## K2Ag4Te3 (C2/m)
r2SCAN+rVV10 results
unit cell volume: 1015 Å³
number of formula units Z: 4

## HgGa2CrCl8 (P-1)
r2SCAN+U results
unit cell volume: 341.4 Å³
number of formula units Z: 1
volume per atom: 28.45 Å³

## hexagonal intermetallic Ru5Ni (No. 187)
AM05 results
unit cell volume (Z = 1): 76.64 Å³

## orthorhombic NbFeNiAs (niobium iron nickel arsenide) (No. 63)
r2SCAN+rVV10 results
unit cell volume: 445.1 Å³
number of formula units Z: 8

## rock-salt praseodymium mononitride (No. 225)
r²SCAN results
unit cell volume: 141.8 Å³
number of formula units Z: 4

## Cu3Ni3C2 (R32)
PBEsol results
unit cell volume (hexagonal axes, 24 atoms): 241.7 Å³

## hexagonal Au2V3S6Te (No. 189)
vdW-DF-cx results
unit cell volume (Z = 1): 206.2 Å³

## rhombohedral Co4Si3Ge (No. 146)
vdW-DF-cx results
unit cell volume (hexagonal axes): 266.5 Å³
number of formula units Z: 3
volume per atom: 11.10 Å³

## MnFePdNi (P2/m)
PBEsol results
remark: not the ground state
unit cell volume: 50.04 Å³
number of formula units Z: 1
volume per atom: 12.51 Å³

## rhombohedral intermetallic Li3Mg5PbBi3 (No. 160)
r²SCAN results
unit cell volume (hexagonal axes): 943.9 Å³
number of formula units Z: 3
volume per atom: 26.22 Å³

## monoclinic Zn2CdGe3As6 (No. 5)
r²SCAN results
unit cell volume (Z = 2): 563.0 Å³

## Ho4GeSi3 (Pmm2)
r²SCAN results
unit cell volume: 171.2 Å³
number of formula units Z: 1
volume per atom: 21.40 Å³

## GaAlP2 (I-42d)
MS2 results
unit cell volume: 329.8 Å³
number of atoms in the cell: 16

## Al3In2As5 (Imm2)
PBE0 results
unit cell volume: 497.9 Å³
number of formula units Z: 2

## cubic thorium dodecaboride (ThB12) (No. 225)
r2SCAN+rVV10 results
unit cell volume (52 atoms): 437.9 Å³

## tetragonal intermetallic RhPd2Cu (No. 123)
r²SCAN results
unit cell volume: 55.56 Å³
number of atoms in the cell: 4

## rhombohedral Cd5Hg3S7Se (No. 160)
PET-OMat-S (machine-learned potential) results
unit cell volume (hexagonal axes): 1291 Å³
number of formula units Z: 3

## monoclinic MgAu2SnSSe3 (No. 8)
HSE06 results
unit cell volume: 418.0 Å³
number of atoms in the cell: 16

## monoclinic Li2AgF3 (lithium silver fluoride) (No. 12)
PBE results
unit cell volume (Z = 4): 267.7 Å³

## monoclinic U2PN (No. 12)
r2SCAN+rVV10 results
unit cell volume (Z = 2): 144.3 Å³
volume per atom: 18.04 Å³

## monoclinic Ge3C2 (No. 8)
PBE results
unit cell volume: 283.3 Å³
number of formula units Z: 4
volume per atom: 14.16 Å³

## InGa6P4Sb3 (Cm)
PBEsol results
unit cell volume: 674.6 Å³
number of atoms in the cell: 28

## monoclinic intermetallic Ca2Au2Al (No. 15)
PBEsol results
unit cell volume: 455.5 Å³
number of atoms in the cell: 20
volume per atom: 22.77 Å³

## tetragonal strontium dioxide (SrO2) (No. 139)
PET-OMATPES (a learned potential that was trained on r2SCAN), at its own relaxed structure and not DFT's results
unit cell volume (Z = 2): 84.06 Å³

## Ag3Au5Ga6 (Amm2)
r²SCAN results
unit cell volume: 491.7 Å³
number of atoms in the cell: 28

## triclinic Li2Se2O7 (No. 2)
HSE06 results
unit cell volume (22 atoms): 308.7 Å³
volume per atom: 14.03 Å³

## tetragonal intermetallic PtCo3Al4 (No. 123)
PBE results
unit cell volume (8 atoms): 99.08 Å³
volume per atom: 12.38 Å³

## L12 ScPt3 (Pm-3m)
LDA results
unit cell volume: 60.16 Å³
number of formula units Z: 1

## Pb2SeS (R-3m)
HSE06 results
unit cell volume (hexagonal axes, 12 atoms): 336.2 Å³

## tetragonal Mg5P2Te2 (No. 137)
r2SCAN+rVV10 results
unit cell volume (Z = 2): 481.5 Å³

## orthorhombic NaMnVO5 (sodium manganese vanadium oxide) (No. 31)
PBE+U results
unit cell volume (16 atoms): 209.1 Å³

## hexagonal bromide of Millon's base (Hg2NBr) (No. 194)
HSE06 results
unit cell volume: 435.5 Å³
number of atoms in the cell: 16